First-principles data

According to DFT-r2SCAN, Sr2CaSn8 (C2/m) has a cell volume V (Z = 2) of 686.6 Å³.
At the DFT-r2SCAN level, NbFeO4 (C2/m) shows a cell volume V (Z = 4) of 305.5 Å³ and a volume per atom of 12.73 Å³.
At the DFT-r2SCAN level, IrYO5 (C2/c) shows a cell volume V (28 atoms) of 388.4 Å³.
According to DFT-r2SCAN, Pd (Fm-3m) has a cell volume V of 59.91 Å³ and a number of atoms in the cell of 4.
At the DFT (LDA) level, ZrSn2S4Se2 (P3m1) shows a cell volume V of 201.9 Å³, a number of formula units Z of 1 and a volume per atom of 22.44 Å³.
At the DFT-PBEsol level, Cu3Ir (P-6m2) shows a cell volume V (Z = 1) of 49.28 Å³.
At the DFT-r2SCAN level, Rh2EuSb (Cmcm) shows a cell volume V of 318.1 Å³ and a number of formula units Z of 4.
According to DFT-PBE, rutile GeO2 (P4_2/mnm) has a cell volume V of 58.52 Å³ and a number of formula units Z of 2.
At the PET-OMat-S (machine-learned potential) level, TaMo2N3 (P-3m1) shows a cell volume V (6 atoms) of 62.60 Å³.
According to r²SCAN+rVV10, HfPbTl2S4 (P2/m) has a cell volume V of 202.3 Å³ and a number of formula units Z of 1.
At the DFT-r2SCAN level, Zn4Ag4Au (I4/mmm) shows a cell volume V of 284.8 Å³, a number of atoms in the cell of 18 and a volume per atom of 15.82 Å³.
According to MACE-MPA-0 (machine-learned potential), NaO4I (C2/c) has a cell volume V of 383.5 Å³ and a number of formula units Z of 4.
At the SCAN+rVV10 level, GaAlS3 (Cmc21) shows a cell volume V of 389.9 Å³, a number of atoms in the cell of 20 and a volume per atom of 19.50 Å³.
At the Stillinger-Weber (force field) level, Hg2Cd2STe3 (P3m1) shows a cell volume V (8 atoms) of 251.1 Å³.
According to DFT-r2SCAN, ZrAmSr2O6 (P4/mmm) has a cell volume V of 153.7 Å³ and a number of formula units Z of 1.
According to r²SCAN+U, Ba3CoRu2O9 (P-3m1) has a cell volume V of 195.9 Å³ and a number of formula units Z of 1.
At the DFT-r2SCAN level, MgHoGe (P-62m) shows a cell volume V (Z = 3) of 194.7 Å³ and a volume per atom of 21.63 Å³.
At the r²SCAN+rVV10 level, Ba3P6O6N8 (P-3) shows a cell volume V (Z = 1) of 297.4 Å³.
At the SevenNet-0 (machine-learned potential) level, ZnHg2STe2 (Imm2) shows a cell volume V of 370.2 Å³ and a number of formula units Z of 2.
At the DFT (LDA) level, FeLaTe3 (Pm-3m) (remark: doubtful) shows a cell volume V (5 atoms) of 128.5 Å³.
At the r²SCAN+rVV10 level, ZnBiCsTe3 (Cmcm) shows a cell volume V of 871.9 Å³, a number of formula units Z of 4 and a volume per atom of 36.33 Å³.
According to DFT-r2SCAN, weberite-type Na2Te2O7 has a cell volume V (44 atoms) of 547.8 Å³.
According to DFT-PBEsol, Nb2Na2O3S3 (R3) has a cell volume V (hexagonal axes) of 488.9 Å³ and a number of formula units Z of 3.
At the TM level, K2FrI2Cl (Cm) shows a cell volume V (24 atoms) of 1026 Å³.